[DFT-r2SCAN] La6Sb4O12Se3 in Fd-3m: vibrational entropy S_vib at T = 50 K = 92 J/(mol K), vibrational entropy S_vib at T = 100 K = 248 J/(mol K), vibrational entropy S_vib at T = 200 K = 512 J/(mol K), vibrational entropy S_vib at T = 298 K = 712 J/(mol K), vibrational entropy S_vib at T = 600 K = 1110 J/(mol K), vibrational entropy S_vib at T = 1000 K = 1420 J/(mol K)
[PBEsol+DMFT] TiVZn4 in P4/mmm: linear specific heat coefficient γ = 11.940 mJ/(mol K²)
[PBEsol+DMFT] N3Ta2V in R32: linear specific heat coefficient γ = 0.630 mJ/(mol K²)
[r²SCAN+U+rVV10] TlAgMnBr6 in P312: ΔE_hull = 48 meV atom⁻¹, density of states at the Fermi energy = 0.10 per eV per atom, bare electronic specific heat coefficient γ = 1.98 mJ/(mol K²), crystal density = 5.57 g cm⁻³, E_form (SOC) = -0.715 eV per atom
[DFT-r2SCAN] Nb5Mo3 in P4/mmm: ΔE_hull = 0.0 meV atom⁻¹, cohesive energy = 6.24 eV per atom, density of states at the Fermi energy = 0.70 per eV per atom, bare electronic specific heat coefficient γ = 13.12 mJ/(mol K²), crystal density = 9.17 g cm⁻³
[DFT-r2SCAN] AlN3Ti2V2 in P6_3/mmc: ΔE_hull = 11 meV atom⁻¹, cohesive energy = 6.01 eV per atom, density of states at the Fermi energy = 0.25 per eV per atom, bare electronic specific heat coefficient γ = 4.80 mJ/(mol K²), crystal density = 5.14 g cm⁻³
[a learned potential, quasi-harmonic to first order, at constant pressure, on a structure that the potential relaxed and DFT didn't] MgNi2Sn in Fm-3m: molar heat capacity Cp at 300 K using a machine-learning force field = 96.4 J/(mol K)
[DFT-r2SCAN] Y2Ni4ZnGa3 in P-4m2: ΔE_hull = 30 meV atom⁻¹, cohesive energy = 4.23 eV per atom, density of states at the Fermi energy = 0.62 per eV per atom, bare electronic specific heat coefficient γ = 14.7 mJ/(mol K²), crystal density = 7.16 g cm⁻³
[PBEsol+DMFT] CHfSbTi in P-6m2: linear specific heat coefficient γ = 5.788 mJ/(mol K²)
[r²SCAN+rVV10] ScTe4Ti2 in C2/m: ΔE_hull = 7 meV atom⁻¹, cohesive energy = 4.50 eV per atom, density of states at the Fermi energy = 0.40 per eV per atom, bare electronic specific heat coefficient γ = 6.65 mJ/(mol K²), crystal density = 5.90 g cm⁻³, E_form (SOC) = -1.056 eV per atom
[DFT-r2SCAN] Na3Li2RuO6 in C2/m: ΔE_hull = 25 meV atom⁻¹, cohesive energy = 4.03 eV per atom, density of states at the Fermi energy = 0.31 per eV per atom, bare electronic specific heat coefficient γ = 8.8 mJ/(mol K²), crystal density = 3.79 g cm⁻³
[PBEsol+DMFT] NbO4W in I4_1md, (110)-oriented surface, 7.3-Å-thick slab: linear specific heat coefficient γ = 3.864 mJ/(mol K²)
[PBEsol+DMFT] HfP2Rh2 in P-3m1: linear specific heat coefficient γ = 5.430 mJ/(mol K²)
[r²SCAN, quasi-harmonic to first order, at constant pressure, with the electrons' part, if any] FeOsSi2 in P2_1: constant-pressure heat capacity Cp at 300 K computed with the r2SCAN functional = 89.6 J/(mol K)
[PBEsol+DMFT] Mg3Pt6CoNi2 in C2/m: linear specific heat coefficient γ = 224.5 mJ/(mol K²)
[PBEsol+DMFT] Ir2VW in Cmmm: linear specific heat coefficient γ = 8.500 mJ/(mol K²)
[DFT-r2SCAN] AlHf4N2Sn in P-6m2: ΔE_hull = 69 meV atom⁻¹, cohesive energy = 6.36 eV per atom, density of states at the Fermi energy = 0.33 per eV per atom, bare electronic specific heat coefficient γ = 6.16 mJ/(mol K²), crystal density = 11.46 g cm⁻³, E_form (SOC) = -1.127 eV per atom
[DFT-r2SCAN] Ba2Ag3In4Ge in P-4m2: ΔE_hull = 58 meV atom⁻¹, cohesive energy = 2.99 eV per atom, density of states at the Fermi energy = 0.54 per eV per atom, bare electronic specific heat coefficient γ = 12.7 mJ/(mol K²), crystal density = 7.00 g cm⁻³
[DFT-r2SCAN] HoNiAl2 in Cmcm: ΔE_hull = 0.0 meV atom⁻¹, density of states at the Fermi energy = 0.39 per eV per atom, bare electronic specific heat coefficient γ = 3.64 mJ/(mol K²), crystal density = 6.63 g cm⁻³
[DFT-r2SCAN] CuScY2 in Imm2: ΔE_hull = 80 meV atom⁻¹, cohesive energy = 4.10 eV per atom, density of states at the Fermi energy = 1.11 per eV per atom, bare electronic specific heat coefficient γ = 10.48 mJ/(mol K²), crystal density = 4.77 g cm⁻³
[r²SCAN, harmonic] Ga2MoTi3 in P-3m1: ω_upper/ω_lower of the lowest phonon gap (r2SCAN, 1 for no gap) = 1.00, zero-point energy (r2SCAN) = 38.7 meV atom⁻¹, entropy of lattice vibrations at 298 K at the r2SCAN level = 165.6 J/(mol K)
[PBEsol+DMFT] marcasite-type nickel diselenide (NiSe2), (100)-oriented surface, 4.8-Å-thick slab: linear specific heat coefficient γ = 16.434 mJ/(mol K²)
[PBEsol+DMFT] MoPt3 in Pm-3m: linear specific heat coefficient γ = 23.844 mJ/(mol K²)
[DFT-r2SCAN] AuGa2Mg6 in Immm: ΔE_hull = 69 meV atom⁻¹, cohesive energy = 2.37 eV per atom, density of states at the Fermi energy = 0.41 per eV per atom, bare electronic specific heat coefficient γ = 8.73 mJ/(mol K²), crystal density = 4.01 g cm⁻³, E_form (SOC) = -0.222 eV per atom
[PET-OMat, by thermodynamic integration] CeGeTi in I4/mmm: m.p. (universal ML force field) = 1301 K, heat of fusion by a universal potential = 48.3 kJ/mol, ΔV_fus/V from a universal MLIP = -1.2 %
[DFT-r2SCAN] CaLaAg3 in Cmcm: ΔE_hull = 20 meV atom⁻¹, cohesive energy = 3.21 eV per atom, density of states at the Fermi energy = 0.66 per eV per atom, bare electronic specific heat coefficient γ = 7.80 mJ/(mol K²), crystal density = 6.50 g cm⁻³
[DFT-r2SCAN] ordered Ca2Mg0.5Zn0.5 in F-43m: ΔE_hull = 0.0 meV atom⁻¹, cohesive energy = 2.04 eV per atom, density of states at the Fermi energy = 0.81 per eV per atom, bare electronic specific heat coefficient γ = 5.70 mJ/(mol K²), crystal density = 2.08 g cm⁻³
[DFT-r2SCAN] HfRu2Si in Fm-3m: molar heat capacity at constant volume at 50 K = 16.0 J/(mol K), molar heat capacity at constant volume at 100 K = 52.0 J/(mol K), molar heat capacity at constant volume at 200 K = 82.8 J/(mol K), molar heat capacity at constant volume at 298 K = 91.6 J/(mol K), molar heat capacity at constant volume at 600 K = 97.6 J/(mol K), molar heat capacity at constant volume at 1000 K = 98.8 J/(mol K)
[r²SCAN, harmonic] BaMg2O7Si2 in C2/c: upper-to-lower edge frequency ratio of the lowest phonon band gap (r2SCAN, 1 if no gap) = 1.13, zero-point energy (r2SCAN) = 83.3 meV atom⁻¹, entropy of lattice vibrations at 298 K at the r2SCAN level = 211 J/(mol K)
[PBEsol+DMFT] Cd3Fe2Y4 in P2/m, with the lattice vectors of Mg3Y4Fe2: linear specific heat coefficient γ = 61.956 mJ/(mol K²)
[DFT-r2SCAN] B5N4P in I-4: lowest ω_opt(Γ) (< 0 if imaginary) = 513.4 cm^-1, average linear thermal expansion coefficient at 300 K = 2.481 ×10⁻⁶ K⁻¹, linear thermal expansion coefficient perpendicular to the c axis at 300 K = 2.498 ×10⁻⁶ K⁻¹, αc at 300 K = 2.445 ×10⁻⁶ K⁻¹, Grüneisen coefficient at a temperature of 300 K = 0.950, heat capacity Cp at 300 K = 102.8 J/(mol K)
[DFT-r2SCAN] P2Pd4Y in Pnma: ΔE_hull = 0.0 meV atom⁻¹, cohesive energy = 4.82 eV per atom, density of states at the Fermi energy = 0.32 per eV per atom, bare electronic specific heat coefficient γ = 5.18 mJ/(mol K²), crystal density = 8.36 g cm⁻³